Calculated properties

r2SCAN+rVV10 run on Li₂CrO₂ (space group Immm) finished: unit cell volume = 98.70 Å³, number of atoms in the cell = 10
DFT-PBEsol run on Fe2CoNiB4 (space group Pm) finished: volume of the unit cell (Z = 1) = 61.25 Å³
r2SCAN+rVV10 run on C₂H₂N₈O₃Pb (space group C2/c) finished: conventional cell volume (64 atoms) = 668.2 Å³, volume per atom = 10.44 Å³
DFT (LDA) run on W (space group Fm-3m) finished: unit-cell volume = 62.38 Å³, number of atoms in the cell = 4
DFT-r2SCAN run on TaSbO₄ (space group P-1) finished: unit cell volume (24 atoms) = 328.8 Å³
PET-MAD-S 1.6 (machine-learned potential) run on Sc₃AlN₄ (space group R-3m) finished: unit-cell volume (hexagonal axes, 24 atoms) = 252.1 Å³, volume per atom = 10.50 Å³
DFT-HSE06 run on SnSi₃Se₈ (space group C2) finished: unit cell volume (24 atoms) = 680.5 Å³
r2SCAN+rVV10 run on Zr₃Ga (space group P6₃/mmc) finished: unit cell volume = 163.5 Å³, number of formula units Z = 2
DFT-PBEsol run on BaCaO2 (space group Pnma) finished: cell volume (16 atoms) = 274.4 Å³
SevenNet-0 (machine-learned potential) run on ZnHfO₃ (space group R3c) finished: unit cell volume (hexagonal axes, 30 atoms) = 354.9 Å³
DFT-HSE06 run on LaTi2NiPd (space group I4mm) finished: volume of the conventional unit cell (Z = 2) = 194.8 Å³
DFT-r2SCAN run on ScAuSi (space group P-6m2) finished: cell volume V (6 atoms) = 106.0 Å³